PBEsol run on Pd3PtGe2Si2 (Pm) finished: unit cell volume = 122.5 Å³, number of formula units Z = 1
HSE06 run on Sr2BiSbO6 (R-3) finished: unit cell volume (hexagonal axes) = 443.6 Å³, number of atoms in the cell = 30, volume per atom = 14.79 Å³
PET-OMat-S (machine-learned potential) run on Mn3Si (trimanganese silicide) (#223) finished: unit cell volume = 87.84 Å³, number of formula units Z = 2
r2SCAN+rVV10 run on PbCs2SbH (#11) finished: unit cell volume = 387.8 Å³, number of atoms in the cell = 10
PET-MAD-S 1.6 (machine-learned potential) run on cubic FeVSb finished: unit cell volume (12 atoms) = 190.1 Å³
PBEsol run on AuRh3 (#65) finished: unit cell volume = 114.7 Å³, number of formula units Z = 2
r2SCAN+rVV10 run on Ga2S3 (digallium trisulfide) (#59) finished: unit cell volume (Z = 2) = 223.8 Å³
r2SCAN run on ZnCoZr (#74) finished: unit cell volume (12 atoms) = 183.7 Å³, volume per atom = 15.31 Å³
r2SCAN run on ReInO4 (#109) finished: unit cell volume (Z = 4) = 285.8 Å³
r2SCAN run on Cd2RuTa3 (#123) finished: unit cell volume (6 atoms) = 107.2 Å³
PET-OMat-S (machine-learned potential) run on Ag3Co3W2 (#38) finished: unit cell volume = 237.1 Å³, number of formula units Z = 2
r2SCAN0 run on Ga3Sc2N5 (#44) finished: unit cell volume = 247.4 Å³, number of formula units Z = 2, volume per atom = 12.37 Å³
r2SCAN run on PdHf2Si2 (#127) finished: unit cell volume = 164.2 Å³, number of formula units Z = 2, volume per atom = 16.42 Å³
PBE run on Al4P3N (#215) finished: unit cell volume = 142.0 Å³, number of formula units Z = 1
HSE06 run on TaTi3FeO10 (#74) finished: unit cell volume = 708.0 Å³, number of atoms in the cell = 60
N12 run on Al6WMoTi4 (#12) finished: unit cell volume = 371.5 Å³, number of formula units Z = 2
HSE06 run on AuCs3C4 (#139) finished: unit cell volume = 565.8 Å³, number of atoms in the cell = 16, volume per atom = 35.36 Å³
PBEsol run on GaFeNi2N (#123) finished: unit cell volume = 52.00 Å³, number of formula units Z = 1
r2SCAN+D3(BJ) run on ZrOTe (#129) finished: unit cell volume = 118.9 Å³, number of atoms in the cell = 6
r2SCAN run on Tl3Pd13 (#123) finished: unit cell volume (Z = 1) = 257.9 Å³
r2SCAN run on Nb2N3 (#62) finished: unit cell volume (Z = 4) = 199.8 Å³
r2SCAN run on Hf2YN3 (#164) finished: unit cell volume = 74.34 Å³, number of atoms in the cell = 6
r2SCAN run on Pd2YCaP2 (#164) finished: unit cell volume (6 atoms) = 115.8 Å³, volume per atom = 19.30 Å³
r2SCAN run on Pd2SeS3 (P21) finished: unit cell volume (12 atoms) = 250.9 Å³